Ta3Nb4 [R3m]; DFT (LDA) (remark: doubtful: it includes the strain energy of another functional's geometry); energy of formation 0.02 eV/atom
HfNi5 [F-43m]; DFT-r2SCAN; energy of formation -0.32 eV/atom
LaAgZn2 [R-3m]; WC (remark: doubtful: it includes the strain energy of another functional's geometry); energy of formation -0.24 eV/atom
Hf2Se [P63/mmc]; DFT-r2SCAN; energy of formation -0.93 eV/atom
Rb2Sn2O3 [I213]; r²SCAN+rVV10; energy of formation -1.62 eV/atom
GdHPo [P-6m2]; DFT-r2SCAN; energy of formation -1.11 eV/atom
Rb3MnCl5 [I4/mcm]; r²SCAN+U+rVV10; energy of formation -2.05 eV/atom
Co8Pt3 [C2/m]; SOGGA (remark: doubtful: it includes the strain energy of another functional's geometry); energy of formation -0.03 eV/atom
Rb3K3CoF8 [R-3m]; r²SCAN+U; energy of formation -2.81 eV/atom
MgV2S4 [Pnnm]; optB88-vdW (remark: doubtful: it includes the strain energy of another functional's geometry); energy of formation -1.34 eV/atom
Au3TlTiS4 [P-43m]; DFT-PBEsol; energy of formation -0.44 eV/atom
Y4Co2Ga5 [P2/m]; DFT-r2SCAN; energy of formation -0.44 eV/atom
Fe13Zr2O20 [I-4]; DFT-r2SCAN; energy of formation -1.88 eV/atom
Ga5P2As2Sb [R3m]; PET-MAD-S 1.6 (machine-learned potential); energy of formation -0.39 eV/atom
TaRhCoPt [Pmmm]; DFT (LDA); energy of formation -0.57 eV/atom
CaInAsSe [R3m]; SevenNet-0 (machine-learned potential); energy of formation -0.92 eV/atom
Ba4Al3TiO4(PO4)4F4 [P-1]; DFT-r2SCAN; energy of formation -3.02 eV/atom
Cu2Cr2O7 [C2/c]; r²SCAN+U; energy of formation -1.41 eV/atom
LaVP2 [C2/c]; r²SCAN+rVV10; energy of formation -1.31 eV/atom
Sc8AlInSe2S4 [C2/m]; DFT-PBEsol; energy of formation -1.45 eV/atom
YMgCuP2 [P3m1]; DFT-r2SCAN; energy of formation -1.06 eV/atom
(NH4)2Cd(NH3)2(C2O4)Cl2 [P-1]; r²SCAN+rVV10; energy of formation -0.75 eV/atom
CoAuAl [F-43m]; SOGGA (remark: not the ground state); energy of formation 0.21 eV/atom
Mg2TeSe [P4/mmm], superlattice with 1/1 periodicity; MS-PBEl; energy of formation -1.01 eV/atom
HfN [P63/mmc]; DFT-PBEsol; energy of formation -1.85 eV/atom; vs experiment: HfN (B1, Fm-3m): formation enthalpy = -88.2 kcal/mol (298 K)
Bi3ScMo2O12 [C2/c]; DFT-r2SCAN; energy of formation -2.10 eV/atom
PbAuBiSe3 [P21/m]; DFT-PBEsol; energy of formation -0.28 eV/atom
Hf2Co3Si4 [Pbcn]; DFT-r2SCAN; energy of formation -0.70 eV/atom
Ni3Cu [Pmm2]; DFT-r2SCAN; energy of formation 0.07 eV/atom
trippkeite (CuAs2O4); DFT-r2SCAN; energy of formation -1.13 eV/atom
Sr4RhTi3O12 [C2/m]; DFT-r2SCAN; energy of formation -3.06 eV/atom
Mg5Ta3N8 [R-3m]; DFT-r2SCAN; energy of formation -1.30 eV/atom